- F₁₁SrZr₂ (Ibam): DFT (r2SCAN) (remark: has imaginary modes; without LO-TO splitting) highest phonon wavenumber at q = 0 (without LO–TO splitting) 598 cm^-1
- Fe₂K₂O₁₂S₃ (P2₁2₁2₁): r²SCAN+U net spin moment 0.00 Bohr magnetons per atom
- Zr2RhSi (Pmc21): DFT (r2SCAN) principal component of the electric field gradient at the rhodium site 9.17 ×10²¹ V/m², quadrupole asymmetry parameter for rhodium 0.29, principal component of the electric field gradient at the silicon site 0.70 ×10²¹ V/m², quadrupole asymmetry parameter for silicon 0.45
- BaIn2Te4 (Cccm): r²SCAN+rVV10 (remark: without LO-TO splitting) highest phonon wavenumber at q = 0 (without LO–TO splitting) 196 cm^-1
- Cs₂GdNaP₂ (Ibam): r²SCAN+rVV10 formation energy per atom -0.87 eV atom⁻¹
- O₅VY₂ (C2/c): r²SCAN+U, with HSE06's ε∞ static dielectric constant κ 15.2
- amorphous Hf54Si24Al11Mg11 oxide: r²SCAN+rVV10 (remark: a learned potential made the glass; this method failed its lab check; its conductivities tend to be low) thermal conductivity (Allen-Feldman, 600 K) 0.874 W/m·K
- Na₃PaSn₂Te₆ (C2/m): r²SCAN+rVV10 distance to the convex hull 0.0 meV per atom, atomisation energy per atom 3.54 eV atom⁻¹, ρ 5.65 g/cm³, formation energy per atom including spin-orbit coupling -0.853 eV atom⁻¹
- Cu₂PbY₂ (P4/mbm): DFT (r2SCAN) elastic shear modulus 38 GPa, elastic modulus (E) 97 GPa
- HfZn3 (P63/mmc): hybrid DFT (HSE06) (remark: doubtful: it includes the strain energy of another functional's geometry) formation energy per atom -0.18 eV atom⁻¹
- CoGeMg (P4/nmm), +0.75% biaxial strain in the (001) plane: hybrid DFT (HSE06) calculated band gap 0.00 eV
- α-AlF₃ (R-3c): mBJ (remark: doubtful) hole conductivity effective mass (directional harmonic mean) 4.251 m_e
- AsRu₅Sc₆ (Immm): DFT (r2SCAN) bulk elastic modulus 141 GPa
- C₁₆H₈F₄N₂S₂ (P2₁/c), O(F), site 4e at 0.17 0.05 0.11: r²SCAN+rVV10 with HSE06 band edges acceptor ionization energy (0/-) 1.83 eV, (0/-) defect level below the bottom of the conduction band 1.98 eV
- S₂Se₂Sn₃ (C2/m), electron carriers: HSE06 with spin–orbit coupling thermoelectric power at 600 K and a carrier density of 1e+18 cm⁻³ -502 μV/K, thermoelectric power at 600 K and a carrier density of 1e+19 cm⁻³ -305 μV/K, thermoelectric power at 600 K and a carrier density of 1e+20 cm⁻³ -126 μV/K, thermoelectric power at 600 K and a carrier density of 1e+21 cm⁻³ -69 μV/K
- F₅GaSn (C2/c), electron carriers: HSE06 with spin–orbit coupling thermoelectric power at 900 K and a carrier density of 1e+18 cm⁻³ -682 μV/K, thermoelectric power at 900 K and a carrier density of 1e+19 cm⁻³ -484 μV/K, thermoelectric power at 900 K and a carrier density of 1e+20 cm⁻³ -292 μV/K, thermoelectric power at 900 K and a carrier density of 1e+21 cm⁻³ -136 μV/K